When orthorhombic BaCo₂Ge₂ (Fddd) is calculated with r2SCAN, the unit cell volume (Z = 8) is 789.6 Å³.
When hexagonal Pd₃SrZn₂ (P6/mmm) is calculated with r2SCAN, the unit-cell volume is 109.4 Å³ and the number of atoms in the cell is 6.
We ran PBEsol on tetragonal AgAl₆PtRu (P4mm) and found that its cell volume V is 158.7 Å³, its number of formula units Z is 1 and its volume per atom is 17.63 Å³.
We ran r²SCAN+D3(BJ) on Mo2Se3S (P-1) and found that its unit cell volume is 249.6 Å³ and its number of atoms in the cell is 12.
When hexagonal KPtSb (P6₃/mmc) is calculated with r2SCAN, the cell volume V is 181.3 Å³, the number of atoms in the cell is 6 and the volume per atom is 30.21 Å³.
We ran r2SCAN on trigonal F₉K₃Li₂Pt (P3̄m1) and found that its unit-cell volume (Z = 1) is 203.7 Å³.
We ran PBEsol on CuCoZnGa (F-43m) and found that its volume of the unit cell (16 atoms) is 191.3 Å³ and its volume per atom is 11.96 Å³.
We ran r2SCAN on rhombohedral AlH₁₂InLa₂ (R3̄) and found that its cell volume V (hexagonal axes) is 488.2 Å³ and its number of atoms in the cell is 48.
We ran PBEsol on orthorhombic Al₂BP₃ (Imm2) and found that its volume of the unit cell is 206.1 Å³, its number of atoms in the cell is 12 and its volume per atom is 17.17 Å³.
When cubic PtSiV (F4̄3m) is calculated with LDA, the cell volume is 188.1 Å³ and the number of formula units Z is 4.
When MgTe2O5 (C2/c) is calculated with SevenNet-l3i5+D3(BJ) (machine-learned potential), the unit cell volume (Z = 4) is 450.2 Å³.
We ran PBE on orthorhombic vanadium dioxide (VO₂) (Pnma) and found that its cell volume is 192.7 Å³, its number of formula units Z is 4 and its volume per atom is 16.06 Å³.
When triclinic Cs₄P₇S₂₈SbSc₄ (P1) is calculated with HSEsol, the cell volume (44 atoms) is 1171 Å³.
When trigonal HfN₃TaTi (P3m1) is calculated with SevenNet-l3i5 (machine-learned potential), the volume of the unit cell is 64.50 Å³, the number of atoms in the cell is 6 and the volume per atom is 10.75 Å³.
When trigonal O₈SiSn₂Ti (P3m1) is calculated with PBEsol, the unit cell volume is 291.9 Å³ and the number of atoms in the cell is 12.
We ran PET-OMat-S (machine-learned potential) on rhombohedral B₄GaP₅ (R3m) and found that its conventional cell volume (hexagonal axes, 30 atoms) is 397.8 Å³.
We ran r²SCAN+rVV10 on orthorhombic AlBaInSe₄ (Ama2) and found that its unit cell volume is 838.6 Å³ and its number of atoms in the cell is 28.
We ran PBEsol on tetragonal HgP₄Sn₂Zn (I4̄) and found that its unit cell volume (16 atoms) is 377.7 Å³.
When hexagonal N₂NbV (P6̄m2) is calculated with PBE, the unit cell volume (4 atoms) is 39.21 Å³.
When tetragonal Al₃CaIr (I4mm) is calculated with PBEsol, the conventional cell volume (10 atoms) is 192.5 Å³.
We ran TM on Li4HF3 (Pm-3m) and found that its conventional cell volume is 62.86 Å³, its number of atoms in the cell is 8 and its volume per atom is 7.858 Å³.
When hexagonal AuInNb (P6₃/mmc) is calculated with MS1, the cell volume is 110.7 Å³, the number of atoms in the cell is 6 and the volume per atom is 18.45 Å³.
We ran r2SCAN on orthorhombic In₃MgPd₂ (Cmcm) and found that its unit cell volume is 498.0 Å³ and its number of formula units Z is 4.
We ran PBEsol on rhombohedral As₃In₇P₃Sb (R3m) and found that its unit-cell volume (hexagonal axes) is 1169 Å³, its number of formula units Z is 3 and its volume per atom is 27.84 Å³.